DFT results

Bi2HfO4S in P4/mmm, tetragonal
functional: DFT-r2SCAN
conventional cell volume: 119.0 Å³
number of formula units Z: 1
volume per atom: 14.87 Å³

Nb5Ru in Cmmm, orthorhombic
functional: DFT-r2SCAN
conventional cell volume: 205.6 Å³
number of formula units Z: 2
volume per atom: 17.13 Å³